Calculated properties

Cd4TeSe3 [P-43m] was studied in derived from AMSET without the carriers' screening of phonons (r2SCAN's bands fitted to HSE06's, with spin-orbit coupling), and from the phonons' Boltzmann equation (r2SCAN+rVV10), where its p-type zT_max at 600 K with κ$_{lat}$ extrapolated from 300 K equals 0.277.
orthorhombic CuHg$_2$AlTe$_4$ [Pmn2$_1$, No. 31] was studied in derived from AMSET without the carriers' screening of phonons (r2SCAN's bands fitted to HSE06's, with spin-orbit coupling), and from the phonons' Boltzmann equation (r2SCAN+rVV10), where its p-type zT_max at 600 K with κ$_{lat}$ extrapolated from 300 K equals 0.73.